Q: What does HSE06+D3(BJ) give for Cu₂SbAsS₈ in C2, monoclinic?
A: The volume of the unit cell is 565.0 Å³ and the number of formula units Z is 2.

Task: estimate the DFT-r2SCAN result for CuInGe₂O₆ in R3, rhombohedral.
Answer: volume of the unit cell (hexagonal axes, 30 atoms) 323.3 Å³